First-principles data

Task: estimate the r2SCAN shifted to the HSE06 gap result for KBrF<sub>6</sub> [R-3m].
Answer: direct absorption onset at α = 1 μm⁻¹ 5.04 eV, calculated absorption edge offset above E<sub>g</sub> 0.03 eV, direct absorption onset at α = 10 μm⁻¹ 5.05 eV, absorption coefficient at 589 nm from direct transitions 0.00 per μm and ideal PCE at 0.5 μm absorber thickness (direct transitions only) 0.0 %